DFT results

With G0W0 with the Wannier-Mott model (from r2SCAN), we obtain for rhombohedral BiAlO3 (R3c) (remark: with the binding by the Wannier-Mott model) a calculated Eg^opt (G0W0+BSE) of 4.23 eV and a lowest direct exciton energy (G0W0+BSE) of 4.29 eV.

With r2SCAN with HSE06 band edges, we obtain for O-site Cl (Cl_O) in zinc selenite (ZnSeO3) (Pnma) (on the 8d position, fractional coordinates 0.19, 0.08, 0.37) an ε(0/1+) − Ev of 3.02 eV, an Ec − ε(0/1+) of 2.15 eV, an ε(1−/0) − Ev of 3.80 eV and an Ec − ε(1−/0) of 1.37 eV.

Calculations on Si on Hf's site next to a vacancy of Hf in HfZrO4 (Pc) (an ordered alloy) with HSE06 hybrid DFT (remark: Si_Hf–v_Hf(-4) may not be converged; shallow levels aren't counted) yield a lowest stable charge state of -4 e.

Calculations on Gd3 N1 O1 Se2 (C2/m) with HSE06 hybrid DFT yield an electronic dielectric constant of 5.92, a refr. index of 2.43, a birefringence δ of 0.081, a below-gap reflectance of 0.174 and a high-frequency polarizability α∞ of 22.2 Å³ per formula unit.

With r2SCAN meta-GGA, we obtain for Cu1 Pd1 Pt1 Sb1 (F-43m) a volume of 15.9 Å3/atom.

Calculations on N on Se's site in Cu2GaAlSe2S2 (C2) (in the growth that favours it most) with r2SCAN with HSE06 band edges (remark: further charges may be stable) yield an energy of defect formation with the Fermi level at the gap centre of 1.75 eV.

Calculations on a (10-17)-oriented surface of alpha-alumina (R-3c) with r2SCAN meta-GGA yield a surface energy of 2.20 J/m2. Measurements on Al2O3 (R-3c) find a mean surface energy of 1 J/m² (from equilibrium with liquid nickel, sessile drop).

Calculations on C10H5Ag2N3O4 (Cc) with r2SCAN+rVV10 yield a hole effective mass at 9° from the a* axis of 1.3 mₑ, a hole effective mass mh* at 9° from [001] of 1.7 mₑ and a hole eff. mass (b direction) of 37 mₑ.

With r2SCAN+rVV10, we obtain for C9H16O3 (P21) an energy separation between the two highest valence bands of 0.00 eV.

With LAK, we obtain for Mg1 Pb4 S5 (I4) a volume of 26.6 Å3/atom.

Calculations on Fe2 La1 O8 Sr3 (Amm2) with HSE06 hybrid DFT yield a calculated smallest direct gap of 1.15 eV.

Calculations on N1 S4 Se3 Y8 (R-3m) with r2SCAN meta-GGA yield a real relative permittivity (n² − k²) at 633 nm of -4.3 and an imaginary part of the relative permittivity at 633 nm of 6.0.

Calculations on Na5 P4 Sr1 Ta1 (Cc) with r2SCAN shifted to the HSE06 gap yield a calculated absorption onset relative to the band gap of 0.24 eV, a lowest photon energy with direct absorption coefficient α_dir ≥ 10 μm⁻¹ of 2.51 eV, a 589 nm absorption coefficient due to k-conserving transitions of 0.00 per μm and an ideal solar cell efficiency for a 0.5 μm thick absorber with direct absorption only of 15.9 %.

Calculations on Mo1 Se4 W1 (P-3m1) with HSE06 with spin–orbit coupling yield an undoped electrical conductivity over relaxation time at 900 K of 0.0040 ×10¹⁸ per Ω m s.

With r2SCAN+rVV10, we obtain for C8H10BaN4O8 (P-1) a density-of-states mass of conduction electrons of 2.5 mₑ, an effective density of states in the conduction band at 300 K of 9.8e+19 per cm³, an energy separation to the next conduction band of 0.18 eV, a hole mass of 22 mₑ, a density-of-states mass md* for holes of 17 mₑ and a valence band effective density of states Nv at 300 K of 1.7e+21 per cm³.

With r2SCAN meta-GGA, we obtain for Ga3 La1 O7 Sr1 (Cmm2) a high-frequency edge of the phonon DOS of 822 cm⁻¹, a highest Γ-point LO phonon wavenumber of 822 cm⁻¹, a phonon band centre of 336 cm⁻¹, a Debye characteristic temperature from the first moment of the phonon spectrum of 645 K, a widest phononic band gap of 34 cm⁻¹ and a zero-point energy (ZPE) of 62.6 meV atom⁻¹.

With r2SCAN+rVV10, we obtain for Fm-3m Co2MnGe(110) on F-43m CdS(110) (remark: this method failed a lab check: work of separation) a work of separation of 1.61 J/m2.

With r2SCAN meta-GGA, we obtain for Mg2 N3 Ta1 (Cmc2_1) a square of the largest thickness-shear coupling factor k of 21.8 %, a max. e31,f (clamped film) of 1.74 C m⁻² and a (e31,f²/ε)_max of 27.5 GPa.

With r2SCAN+rVV10 with HSE06 band edges, we obtain for F-43m ZnS(100) on F-43m AlP(100), fit 2 (remark: this method missed its lab check) a ΔEc (ZnS relative to AlP) of 0.94 eV.

Calculations on C3 In1 N1 Si3 (Pm) with DFT-LDA yield a reciprocal of the direction-averaged inverse hole effective mass of 0.645 mₑ.

Calculations on I1 Sb1 Sr1 Zn1 (R-3m) with r2SCAN+rVV10 yield an E_f of -1.08 eV per atom.

With DFT (PBEsol), we obtain for Cs2 Li3 Na1 Rb2 S4 (Fmm2) a lowest zone-center optical phonon frequency (negative if imaginary) of 59.15 cm⁻¹, a mean high-frequency relative permittivity of 4.027 and a directionally averaged long-wavelength refractive index of 2.007.

Calculations on potassium chloride (100) grown on YNiSb(110), lattice match 3 with r2SCAN+rVV10 yield a work of separation of 0.530 J/m2, a shortest film–substrate distance of 2.83 angstrom and an interface dipole barrier of -1.43 eV.

With DFT-LDA, we obtain for a neutral vanadium vacancy (Vac_V) in Ru5 Ta2 V1 (Pbam) (32-atom supercell, elemental reference states) (remark: doubtful: it includes the strain energy of another functional's geometry) an energy of formation of 3.84 eV.

Calculations on C1 In1 Ti1 V1 (P6_3mc) with HSE06 hybrid DFT yield a lowest zone-center optical phonon frequency (negative if imaginary) of 67.88 cm⁻¹.

With HSE06 with spin–orbit coupling, we obtain for electrons in HgP2 (Pna21) a maximum PF/τ at 300 K of 15 ×10¹⁰ W/(m K² s), a maximum PF/τ at 600 K of 37 ×10¹⁰ W/(m K² s) and a maximum PF/τ at 900 K of 60 ×10¹⁰ W/(m K² s).

With r2SCAN+rVV10 with HSE06 band edges, we obtain for Se-site P (P_Se) in Ge1 In1 Se1 (R-3m) (at the defect's most favorable μ limit) an energy of defect formation with the Fermi level at the gap centre of 0.79 eV.

Calculations on mobile electrons in C4H5AgN2 (P2_1/c) with HSE06 with spin–orbit coupling yield a maximum PF/τ at 300 K of 15 ×10¹⁰ W/(m K² s), a maximum PF/τ at 600 K of 28 ×10¹⁰ W/(m K² s) and a maximum PF/τ at 900 K of 33 ×10¹⁰ W/(m K² s).

With r2SCAN with spin–orbit coupling, we obtain for p-type carriers in F8 Sr1 Y2 (C2/m) (remark: The holes are so heavy that they may hop rather than move in bands, which the calculation assumes) an absolute Seebeck coefficient S(T = 900 K) at doping level N = 1e+18 cm⁻³ of 866 μV/K, an absolute Seebeck coefficient S(T = 900 K) at doping level N = 1e+19 cm⁻³ of 668 μV/K, an absolute Seebeck coefficient S(T = 900 K) at doping level N = 1e+20 cm⁻³ of 470 μV/K and an absolute Seebeck coefficient S(T = 900 K) at doping level N = 1e+21 cm⁻³ of 274 μV/K.

With r2SCAN meta-GGA, we obtain for CoNi6Pd (P4/mmm) an interband ε2 averaged over 800–2500 nm of 40.

Calculations on In1 Rh2 Zn1 (P4/mmm) with r2SCAN meta-GGA yield a 4d orbital population per Rh atom (occupied states) of 8.6, an occupied Rh 4d band centre relative to EF of -2.08 eV, a 3d orbital population per Zn atom (occupied states) of 10, an occupied Zn 3d band centre relative to EF of -6.85 eV, a 5s orbital population per In atom (occupied states) of 1.1 and an occupied In 5s band centre relative to EF of -6.66 eV.

Calculations on a (11-20)-oriented surface of Ba3 Ir2 O9 (R3m) with r2SCAN meta-GGA yield a surface energy of 0.66 J/m2.